Calculated properties

With r²SCAN+rVV10 shifted to the HSE06 gap, we obtain for Cs2SbAs [Imm2] a theoretical onset above band gap of 0.23 eV, an onset of direct absorption at 10 per μm of 2.60 eV, a direct absorption at 589 nm of 2.3 per μm and an efficiency of an ideal solar cell 0.5 μm thick by direct absorption of 13.0 %.
With r²SCAN shifted to the HSE06 gap, we obtain for Cu₃TeS₃Br [R3m, rhombohedral] a theoretical onset above band gap of 0.05 eV, an onset of direct absorption at 10 per μm of 2.44 eV, a direct absorption at 589 nm of 5.2 per μm and an efficiency of an ideal solar cell 0.5 μm thick by direct absorption of 22.1 %.
Calculations on HgSH [P2₁/c, monoclinic] with r²SCAN+rVV10 shifted to the HSE06 gap yield a theoretical onset above band gap of 0.28 eV, an onset of direct absorption at 10 per μm of 3.23 eV, a direct absorption at 589 nm of 0.00 per μm and an efficiency of an ideal solar cell 0.5 μm thick by direct absorption of 7.0 %.
Calculations on Na₇U₅Si₄O₂₄ [P1̄, triclinic] with r²SCAN+U shifted to the HSE06 gap yield a theoretical onset above band gap of 1.67 eV, an onset of direct absorption at 10 per μm of 5.04 eV, a direct absorption at 589 nm of 0.00 per μm and an efficiency of an ideal solar cell 0.5 μm thick by direct absorption of 2.9 %.
With r²SCAN+rVV10 shifted to the HSE06 gap, we obtain for AgTiPS5 [P-1] a theoretical onset above band gap of 0.20 eV, an onset of direct absorption at 10 per μm of 2.17 eV, a direct absorption at 589 nm of 6.8 per μm and an efficiency of an ideal solar cell 0.5 μm thick by direct absorption of 23.0 %.
With r²SCAN+rVV10 shifted to the HSE06 gap, we obtain for Na₃BiNp₂Se₆ [C2/m, monoclinic] a theoretical onset above band gap of 0.14 eV, an onset of direct absorption at 10 per μm of 2.61 eV, a direct absorption at 589 nm of 0.00 per μm and an efficiency of an ideal solar cell 0.5 μm thick by direct absorption of 11.5 %.
Calculations on Na₂AgAsSe₄ [I4̄, tetragonal] with r²SCAN+rVV10 shifted to the HSE06 gap yield a theoretical onset above band gap of 0.01 eV, an onset of direct absorption at 10 per μm of 2.07 eV, a direct absorption at 589 nm of 17 per μm and an efficiency of an ideal solar cell 0.5 μm thick by direct absorption of 32.1 %.
With r²SCAN+U shifted to the HSE06 gap, we obtain for Li₂CeUF₈ [I4̄, tetragonal] a theoretical onset above band gap of 0.00 eV, an onset of direct absorption at 10 per μm of 2.65 eV, a direct absorption at 589 nm of 0.00 per μm and an efficiency of an ideal solar cell 0.5 μm thick by direct absorption of 4.7 %.